DFT results

In₈P₃Sb₅ (C222) by DFT-PBEsol => conventional cell volume 775.0 Å³, number of formula units Z 2